Calculated properties

Lu4Se3S (space group R-3m); r2SCAN; logarithmic mean energy of the phonons that couple in r2SCAN 8.8 meV; London penetration depth without defects in r2SCAN 60 nm; coherence length without defects in r2SCAN 287 nm; spread of the superconducting gap over the Fermi surface in r2SCAN 65 %; product of λ and the phonons' mean square energy in r2SCAN 98 meV²
hexagonal PdLiH (space group P-6m2); r2SCAN; logarithmic mean energy of the phonons that couple in r2SCAN 15.8 meV; London penetration depth without defects in r2SCAN 43 nm; coherence length without defects in r2SCAN 1968 nm; product of λ and the phonons' mean square energy in r2SCAN 1037 meV²